Q: What does r2SCAN give for monoclinic cobalt copper germanide (CoCu4Ge) (space group P2_1/m)?
A: The largest local moment is 1.41 μ_B, the μ_0M is 0.00 T, the magnitude of the spin polarisation P at the Fermi energy is 0.00 % and the ferromagnetic stabilization energy relative to the lowest competing magnetic order is -19 meV per magnetic atom.

Q: What does r2SCAN+U give for tetragonal sodium molybdenum oxide (NaMoO2) (space group I4_1/amd)?
A: The largest local moment is 1.75 μ_B, the μ_0M is 0.00 T and the ferromagnetic stabilization energy relative to the lowest competing magnetic order is -106 meV per magnetic atom.

Task: estimate the r2SCAN+rVV10 result for Np2SbO2 (space group I4/mmm).
Answer: largest local moment 3.16 μ_B, μ_0M 0.00 T, magnitude of the spin polarisation P at the Fermi energy 0.00 % and ferromagnetic stabilization energy relative to the lowest competing magnetic order -85 meV per magnetic atom

Q: What does r2SCAN0 give for tetragonal aluminum tantalum oxide (AlTa2O6) (space group P4_2/mnm)?
A: The largest local moment is 0.19 μ_B, the μ_0M is 0.00 T and the ferromagnetic stabilization energy relative to the lowest competing magnetic order is -6 meV per magnetic atom.

Task: estimate the r2SCAN result for cubic Ca-Mg-Pd compound Ca7MgPd (space group F-43m) (remark: the magnetic order is undecided).
Answer: largest local moment 0.08 μ_B, μ_0M 0.01 T and magnitude of the spin polarisation P at the Fermi energy 6 %

Q: What does r2SCAN+U give for Mn2WO5 (space group Cc)?
A: The largest local moment is 4.18 μ_B, the μ_0M is 0.00 T and the ferromagnetic stabilization energy relative to the lowest competing magnetic order is -25 meV per magnetic atom.

Q: What does r2SCAN give for tetragonal Nb4MoGe5Sb5 (space group P4/nmm) (remark: the magnetic order is undecided)?
A: The largest local moment is 0.66 μ_B, the μ_0M is 0.00 T, the magnitude of the spin polarisation P at the Fermi energy is 0.00 % and the ferromagnetic stabilization energy relative to the lowest competing magnetic order is -3 meV per magnetic atom.

Task: estimate the r2SCAN result for hexagonal indium titanium nitride (InTi3N3) (space group P6_3/mmc) (remark: the magnetic order is undecided).
Answer: largest local moment 0.20 μ_B, μ_0M 0.00 T, magnitude of the spin polarisation P at the Fermi energy 0.00 % and ferromagnetic stabilization energy relative to the lowest competing magnetic order -1 meV per magnetic atom